With r²SCAN, we obtain for Rb3NaPb4O6 (space group R3) a unit cell volume (hexagonal axes) of 954.2 Å³ and a number of formula units Z of 3.

With GGA-PBE, we obtain for BaSrTi2S6 (space group P-6m2) a unit cell volume of 226.7 Å³ and a number of formula units Z of 1.